We ran HSE12s on Co3Ag2Ni3 (P3m1, No. 156) (remark: doubtful: the cell isn't fully relaxed) and found that its unit cell volume (Z = 1) is 115.6 Å³.
We ran r2SCAN+rVV10 on PtSi2As4 (R-3, No. 148) and found that its unit-cell volume (hexagonal axes, 84 atoms) is 1751 Å³ and its volume per atom is 20.84 Å³.
When cubic double perovskite MgSr2TeO6 is calculated with CHGNet 0.3.0 (machine-learned potential), the cell volume is 517.2 Å³ and the number of formula units Z is 4.
When SiGe (Pm) is calculated with PBE, the unit cell volume is 265.1 Å³, the number of atoms in the cell is 12 and the volume per atom is 22.09 Å³.
When Ba2PCl (R-3m) is calculated with revPBE+D3(BJ), the conventional cell volume (hexagonal axes) is 418.4 Å³ and the number of formula units Z is 3.
When ScAlO3 (I4/mcm) is calculated with PBEsol, the volume of the conventional unit cell is 186.6 Å³ and the number of atoms in the cell is 20.
When Zr2TiVAs2 (Immm, No. 71) is calculated with LDA, the volume of the unit cell is 195.4 Å³ and the number of formula units Z is 2.
We ran r2SCAN on danburite (CaSi2B2O8) and found that its volume of the conventional unit cell is 545.5 Å³ and its number of formula units Z is 4.
When L12 WCo3 is calculated with SevenNet-0 (machine-learned potential), the unit-cell volume (4 atoms) is 46.73 Å³.
When ScTiHf2Pd12 (I4/mmm, No. 139) is calculated with r2SCAN, the volume of the unit cell is 495.6 Å³ and the number of formula units Z is 2.
When InNbO4 (P2/c) is calculated with r2SCAN, the volume of the conventional unit cell is 145.1 Å³ and the number of atoms in the cell is 12.
We ran GFN1-xTB (tight binding) on Nb8Pt (Fmmm, No. 69) and found that its unit cell volume is 663.9 Å³ and its number of atoms in the cell is 36.